compound & space group & case & measured & method & remark & result \\
\hline
C10H12Br2CuN4O2 & P-1 & at 4 GPa & - & PBEsol+DMFT & - & linear specific heat coefficient γ 16.55 mJ/(mol K²) \\
monoclinic NiRuTe4 & P2_1/c, #14 & - & - & r2SCAN meta-GGA & - & distance to the convex hull 49 meV/atom; cohesive energy Ec 3.60 eV atom⁻¹; total density of states (TDOS) at EF 0.09 per eV per atom; unrenormalized Sommerfeld coefficient γ0 1.26 mJ/(mol K²); density ρ 8.16 g/cm^3; DFT+SOC formation energy -0.253 eV atom⁻¹ \\
Rb3Sr2CeO6 & C2/m & - & - & r2SCAN meta-GGA & - & distance to the convex hull 57 meV/atom; cohesive energy Ec 4.65 eV atom⁻¹; total density of states (TDOS) at EF 0.89 per eV per atom; unrenormalized Sommerfeld coefficient γ0 25.1 mJ/(mol K²); density ρ 4.87 g/cm^3 \\
tetragonal Co4CuGa5 & P4/mmm, #123 & (110) slab, 6.0 Å slab & - & PBEsol+DMFT & - & linear specific heat coefficient γ 40.26 mJ/(mol K²) \\
tetragonal Co3Al2 & P4/mmm, #123 & - & - & PBEsol+DMFT & - & linear specific heat coefficient γ 37.375 mJ/(mol K²) \\
tetragonal Ti5MoZn2 & I4/mmm, #139 & - & - & r2SCAN meta-GGA & - & distance to the convex hull 35 meV/atom; cohesive energy Ec 4.14 eV atom⁻¹; total density of states (TDOS) at EF 0.88 per eV per atom; unrenormalized Sommerfeld coefficient γ0 16.56 mJ/(mol K²); density ρ 6.04 g/cm^3 \\
tetragonal germanium phosphide (GeP) & - & - & density = 4.9 g/cm³ (tetragonal high-pressure phase (distorted NaCl), quenched, X-ray density) & r2SCAN meta-GGA & - & distance to the convex hull 102 meV/atom; cohesive energy Ec 3.55 eV atom⁻¹; total density of states (TDOS) at EF 0.20 per eV per atom; unrenormalized Sommerfeld coefficient γ0 0.94 mJ/(mol K²); density ρ 4.81 g/cm^3 \\
cubic LiTb4Ga6Al6 & Im-3m, #229 & - & - & PBEsol, quasi-harmonic to first order, at constant pressure, with the electrons' part, if any & - & isobaric heat capacity Cp at 300 K (PBEsol) 406 J/(mol K) \\
Si20.4Al10.5Zr4.2O64.9 glass & - & - & - & r2SCAN+rVV10 & a learned potential made the glass & vibrational entropy (300 K) 1.78 k_B per atom; energy of zero-point motion 96.3 meV/atom \\
Sc5Si2Se2 & Cmce & - & - & r2SCAN meta-GGA & - & distance to the convex hull 34 meV/atom; cohesive energy Ec 5.09 eV atom⁻¹; total density of states (TDOS) at EF 0.57 per eV per atom; unrenormalized Sommerfeld coefficient γ0 12.15 mJ/(mol K²); density ρ 4.20 g/cm^3 \\
hexagonal BaMn3Ge2 & P6_3/mmc, #194 & - & - & r2SCAN meta-GGA & - & distance to the convex hull 38 meV/atom; cohesive energy Ec 3.62 eV atom⁻¹; total density of states (TDOS) at EF 0.34 per eV per atom; unrenormalized Sommerfeld coefficient γ0 4.74 mJ/(mol K²); density ρ 5.77 g/cm^3 \\
monoclinic MnRhTiS4 & Cm, #8 & - & - & r2SCAN meta-GGA & - & heat capacity at constant volume (50 K) 32.2 J/(mol K); heat capacity at constant volume (100 K) 86.8 J/(mol K); heat capacity at constant volume (200 K) 140.7 J/(mol K); heat capacity at constant volume (298 K) 157.5 J/(mol K); heat capacity at constant volume (600 K) 170.1 J/(mol K); heat capacity at constant volume (1000 K) 172.9 J/(mol K) \\
orthorhombic CsTmCdTe3 & Cmcm, #63 & - & - & r2SCAN+rVV10 & - & phonon contribution to the entropy (T = 50 K) 64.8 J/(mol K); phonon contribution to the entropy (T = 100 K) 141.6 J/(mol K); phonon contribution to the entropy (T = 200 K) 237.0 J/(mol K); phonon contribution to the entropy (T = 298 K) 295.2 J/(mol K); phonon contribution to the entropy (T = 600 K) 399.0 J/(mol K); phonon contribution to the entropy (T = 1000 K) 475.2 J/(mol K) \\
tetragonal Y5CoLi4 & P4/mmm, #123 & - & - & PBEsol+DMFT & - & linear specific heat coefficient γ 38.59 mJ/(mol K²) \\
hexagonal Ag2HfF6 & P-62m, #189 & - & - & r2SCAN meta-GGA & - & heat capacity at constant volume (50 K) 54.0 J/(mol K); heat capacity at constant volume (100 K) 106.2 J/(mol K); heat capacity at constant volume (200 K) 169.2 J/(mol K); heat capacity at constant volume (298 K) 195.3 J/(mol K); heat capacity at constant volume (600 K) 216.0 J/(mol K); heat capacity at constant volume (1000 K) 221.4 J/(mol K) \\
cubic SrNiO3 (strontium nickelate) & Pm-3m, #221 & - & - & r2SCAN+U & - & phonon contribution to the entropy (T = 50 K) 8.5 J/(mol K); phonon contribution to the entropy (T = 100 K) 35.5 J/(mol K); phonon contribution to the entropy (T = 200 K) 89.0 J/(mol K); phonon contribution to the entropy (T = 298 K) 129.5 J/(mol K); phonon contribution to the entropy (T = 600 K) 210.5 J/(mol K); phonon contribution to the entropy (T = 1000 K) 272.5 J/(mol K) \\